First-principles data

formula, symmetry, functional, result
rhombohedral CSi7, R3m, DFT (r2SCAN), conventional cell volume (hexagonal axes) 424.4 Å³; number of atoms in the cell 24
tetragonal Al4IrCo2, I4/mmm, DFT (r2SCAN), conventional cell volume 191.4 Å³; number of formula units Z 2; volume per atom 13.67 Å³
monoclinic Sn4SSe2Te, P2/m, r2SCAN+rVV10, conventional cell volume 218.7 Å³; number of formula units Z 1; volume per atom 27.33 Å³
monoclinic Ni10Mg2As3P, C2, DFT (PBEsol), conventional cell volume (32 atoms) 408.3 Å³
monoclinic hafnium titanate, P2_1/m, MACE-MPA-0 (machine-learned potential), conventional cell volume 142.6 Å³; number of atoms in the cell 12; volume per atom 11.88 Å³
cubic MnAgNaH6, F-43m, DFT (PBEsol), conventional cell volume 314.6 Å³; number of formula units Z 4; volume per atom 8.739 Å³
orthorhombic Al2Ga3InSb6, C222, DFT (r2SCAN), conventional cell volume (Z = 2) 720.8 Å³; volume per atom 30.03 Å³
monoclinic YbH2O2Cl, P2_1/m, MACE-MPA-0 (machine-learned potential), conventional cell volume (Z = 2) 154.9 Å³
tetragonal NiRu2W, P4/mmm, DFT (PBEsol), conventional cell volume (Z = 1) 52.58 Å³
tetragonal RuSnBa3O7, I4mm, DFT (r2SCAN), conventional cell volume (Z = 2) 357.8 Å³
monoclinic FeTa5, C2/m, hybrid DFT (HSE06), conventional cell volume (Z = 2) 206.7 Å³
tetragonal Cu2SrP, I-4m2, DFT (PBEsol), conventional cell volume (Z = 2) 152.9 Å³